Compound; Space group; System; Method; ΔE_f [eV atom⁻¹]; experimental value
PbBaS2; Pm; -; PBEsol+D3; -1.59; -
Ta2Se; P4/nmm; -; rev-vdW-DF2; -0.45; -
FeZr6Se2; Pnnm; -; r2SCAN; -0.73; -
Sn2Au2Pd; C2/c; -; r2SCAN; -0.17; -
Ga6ZnBa; P4/mmm; -; r2SCAN; -0.33; -
SnPb3Rb4; I-4; -; r²SCAN+rVV10; -0.36; -
WRuO6; P4/m; -; r²SCAN+rVV10; -1.51; -
Ga3Co3Fe3Ti2Hf; Imm2; -; PET-OMat-S (machine-learned potential); -0.44; -
rock salt lithium bromide; -; -; r²SCANh; -1.77; formation enthalpy = -1.82 eV/atom (NaCl type, 298 K)
Ta2Zn2CuO8; C2/c; -; r²SCAN+U; -2.36; -
Ba2Ag3Hg2; Cmcm; -; r2SCAN; -0.35; -
RbCuSb2Se4·H2O; Pnma; -; r2SCAN; -0.67; -
CrRbP2Se4S3; C2; -; r²SCAN+rVV10; -0.61; -
MgCuBaF7; P2_1/c; -; r2SCAN; -3.12; -
La2BaO4; Cmcm; -; MACE-MPA-0 (machine-learned potential); -3.30; -
CdAl2S4; P-42m; -; r2SCAN; -1.16; -
PtFe2O; C2; -; r2SCAN; -0.51; -
Rh6FeMn; P4/mmm; -; r2SCAN; -0.17; -
C28H8F10S4; P-1; -; r²SCAN+rVV10; -0.31; -
PdMgTe2; P4/mmm; spin polarization neglected; r2SCAN; -0.60; -
NaK2As; P6_3/mmc; -; r2SCAN; -0.52; -
Bi2Pb2S5; P3m1; P3m1 ordering, 21% unlike pairs; rev-vdW-DF2; -0.49; -
Zr2ScCa3As6; C2/m; -; r2SCAN; -1.40; -
BiCuSr; P6_3/mmc; -; r2SCAN; -0.64; -